First-principles data

Task: estimate the r2SCAN+rVV10 result for LiAuIn2Te4 [I-42m].
Answer: electron density of states mass 0.10 m_e, effective density of conduction states at 300 K 8.4e+17 per cm³, distance to the next conduction band 1.46 eV, hole mass 0.52 m_e, hole density of states mass 1.2 m_e and effective density of valence states at 300 K 3.3e+19 per cm³